r²SCAN+rVV10 run on C7H10N2O in Pca21, no. 29 finished: energy separation between the two highest valence bands = 0.00 eV
r²SCAN run on Ba2YAuO6 (barium yttrium gold oxide) in Fm-3m, no. 225 finished: energy separation between the two highest valence bands = 0.00 eV
r²SCAN+rVV10 run on Cs3Cu3As2 (cesium copper arsenide) in R-3m, no. 166 finished: energy separation between the two highest valence bands = 0.10 eV
r²SCAN+rVV10 run on Rb2TmYTe4 in P2/m finished: energy separation between the two highest valence bands = 0.00 eV